First-principles data

Within r²SCAN, La3 Mg1 O1 (Pm-3m) is found to have a volume of the conventional unit cell (5 atoms) of 134.3 Å³.

Within GGA-PBEsol, Ga1 Sb3 Ti2 (P-4m2) is found to have a unit cell volume (Z = 1) of 118.3 Å³.

Within PET-OMat-S (machine-learned potential), Ag1 Cu1 In1 Mg1 (F-43m) is found to have a volume of the conventional unit cell of 282.9 Å³, a number of atoms in the cell of 16 and a volume per atom of 17.68 Å³.

Cd5 S1 Se6 Zn2 (R3m) was studied in MACE-MPA-0 (machine-learned potential), where its unit cell volume (hexagonal axes, Z = 3) equals 1165 Å³.

La1 Mg1 Ni2 (R-3m) was studied in r2SCAN+SOC, where its volume of the unit cell (hexagonal axes, 12 atoms) equals 234.9 Å³.

C14 NbCr2 was studied in SevenNet-0 (machine-learned potential), where its unit-cell volume (12 atoms) equals 168.7 Å³.

As1 B3 P2 (P3m1) was studied in MACE-MPA-0 (machine-learned potential), where its unit cell volume equals 74.24 Å³, its number of atoms in the cell equals 6 and its volume per atom equals 12.37 Å³.

B2 Ir3 Pa1 (P4/mmm) was studied in r²SCAN, where its cell volume V (6 atoms) equals 90.84 Å³.

Within GGA-PBE, Hg2ZnTe3 (C2) is found to have a unit cell volume of 381.7 Å³ and a number of formula units Z of 2.

Au1 In2 Yb1 (Cmcm) was studied in PET-OMat-S (machine-learned potential), where its unit cell volume equals 368.5 Å³ and its number of formula units Z equals 4.

Au4 Cu1 Pd3 (C2/m) was studied in r²SCAN, where its unit cell volume equals 253.0 Å³ and its number of atoms in the cell equals 16.

Within HSE, Ge2 Mn1 O6 (P42/mnm) is found to have a unit cell volume (18 atoms) of 166.1 Å³.

PZT 50/50 (Pmm2) was studied in GGA-PBE, where its unit cell volume (10 atoms) equals 139.6 Å³.

Within r²SCAN, Ba1 O12 Sr3 Ti4 (P4/mmm) is found to have a cell volume of 242.6 Å³ and a number of formula units Z of 1.

Ba1 Lu2 O5 Sr2 Te1 (I4mm) was studied in GGA-PBEsol, where its unit cell volume equals 834.7 Å³ and its number of formula units Z equals 4.

zinc metagermanate (R-3) was studied in GGA-PBEsol, where its cell volume V (hexagonal axes) equals 603.2 Å³ and its number of atoms in the cell equals 60.